Simulation summary

* C5H5BClNO2 (space group P21/c): r2SCAN+rVV10 shifted to the HSE06 gap refractive index at 589 nm (along b) 1.58, refractive index at 589 nm (nearly perpendicular to the ab plane) 1.82, refractive index at 589 nm (at 10° from a) 1.94
* Ho$_2$Co$_3$Ge$_5$ (space group C2/c): r2SCAN (remark: 4f levels left out) calculated band gap 0.00 eV
* L12 MnNi$_3$ (space group Pm-3m): r2SCAN root-mean-square Fermi velocity 5.79 10⁵ m/s, plasma frequency along a 5.90 eV, plasma frequency along b 5.90 eV, plasma frequency along c 5.90 eV
* vertical MoTe$_2$/ZrNCl heterostructure of monolayers: HSE06 with r2SCAN's spin-orbit shift calculated lower sheet's gap 2.881 eV, calculated upper sheet's gap 1.367 eV
* YScAlN$_3$ (space group P3m1), +1.6% [1-100] uniaxial strain: PBEsol calculated smallest direct gap 1.398 eV
* CdAsP (space group I2$_1$2$_1$2$_1$): r2SCAN bulk modulus 48 GPa
* Zr$_5$InGa$_2$ (space group I4/mcm): r2SCAN magnon bandwidth 544 meV
* Ca$_2$Ni$_4$InSi$_3$ (space group P-4m2): r2SCAN electrons per atom (filled shells, Ni 3d) 8.9, band centre from the Fermi level (filled shells, Ni 3d) -2.10 eV, electrons per atom (filled shells, In 5s) 1.3, band centre from the Fermi level (filled shells, In 5s) -6.20 eV, electrons per atom (filled shells, In 5p) 2.4, band centre from the Fermi level (filled shells, In 5p) -3.57 eV
* orthorhombic iron disilicide: r2SCAN elastic constant (C44) 153 GPa, elastic constant (C55) 139 GPa, elastic constant (C66) 144 GPa
* monoclinic ZrO2 (space group P21/c), La on Zr's site next to interstitial H: PBE0 (remark: the host may rearrange around La_Zr–H_i(+2)) transition level above valence band (+2/+1) 0.70 eV
* MgCl$_2$·12H$_2$O (space group P2$_1$/c): r2SCAN+rVV10 electron mass (at 2° from a) 0.53 m_e, electron mass (along b) 0.54 m_e, electron mass (at 2° from the normal to the ab plane) 0.55 m_e
* AuCuSi (space group F-43m): SCAN+rVV10 volume 15.2 Å³/atom
* Sr$_{14}$Mg$_{27}$Sb$_{28}$ (space group P3): r2SCAN shear modulus 24 GPa, Young's modulus 60 GPa
* Hf$_2$TaC$_3$ (space group P-3m1): r2SCAN bulk modulus 282 GPa
* Lu6IrO12 (space group R-3): PBEsol elastic constant C33 267.9 GPa, elastic constant C44 80.35 GPa, highest zone-centre vibration of the computed cell 695.5 cm⁻¹, largest spin moment on one atom 1.275 μB, Poisson's ratio (Hill average) 0.307, longitudinal speed of sound in a polycrystal 5.059 km/s
* Li$_3$La$_2$CeS$_6$ (space group C2/m): r2SCAN energy above hull 56 meV/atom, cohesive energy 4.93 eV/atom, density 3.79 g/cm³